According to GGA-PBEsol, FeNiB$_2$ [Pmc2$_1$] has a conventional cell volume of 61.78 Å³ and a number of atoms in the cell of 8.
According to HSE, MgCd$_2$ZnSe$_4$ [Cm] has a conventional cell volume of 429.6 Å³, a number of atoms in the cell of 16 and a volume per atom of 26.85 Å³.
According to r²SCAN+rVV10, LaTe3 [Cmcm] has a conventional cell volume of 517.3 Å³ and a number of atoms in the cell of 16.
According to GGA-PBEsol, HfFeSe [F-43m] has a conventional cell volume (12 atoms) of 188.9 Å³ and a volume per atom of 15.74 Å³.
At the r²SCAN level, BaO$_6$Cl$_2$ [Fdd2] shows a conventional cell volume of 1223 Å³ and a number of atoms in the cell of 72.
According to GGA-PBE, LiMn$_2$F$_5$ [P$\bar{1}$] has a conventional cell volume of 200.2 Å³ and a number of formula units Z of 2.
According to r²SCAN+rVV10, rock-salt rubidium hydride [Fm$\bar{3}$m] has a conventional cell volume (Z = 4) of 210.4 Å³.
At the r²SCAN level, NbOF [P$\bar{1}$] shows a conventional cell volume (24 atoms) of 329.8 Å³.